Calculated properties

1. Li5BiO5 (space group C2/m): MACE-MPA-0 (machine-learned potential) incompressibility 81 GPa
2. C18H12F4I2N2 (space group P-1, No. 2): r²SCAN+rVV10 incompressibility 15 GPa
3. Ti2Cu2Zn (space group Cmmm): DFT-r2SCAN incompressibility 133 GPa
4. AgCoNbNi3 (space group R3m, No. 160): MACE-MPA-0 (machine-learned potential) incompressibility 203 GPa
5. Be18Co2ScSi4Ti (space group I4/mcm, No. 140): DFT-PBEsol incompressibility 135 GPa
6. GeO14Ti3Y4 (space group R-3m, No. 166): DFT-r2SCAN incompressibility 207 GPa
7. ZnAu2F8 (space group P21/c): DFT-r2SCAN incompressibility 26 GPa
8. Ti2BiN (space group Pmmn): DFT-r2SCAN incompressibility 60 GPa
9. Sc4NiRh2Pt (space group R-3m): DFT-r2SCAN incompressibility 140 GPa
10. Cd6STe5 (space group P-421m, No. 113): r²SCAN+rVV10 incompressibility 45 GPa
11. AuC2GeMo4 (space group P-6m2, No. 187): DFT-PBEsol incompressibility 234 GPa
12. AsIn3P2 (space group Pmn21, No. 31): DFT-r2SCAN incompressibility 65 GPa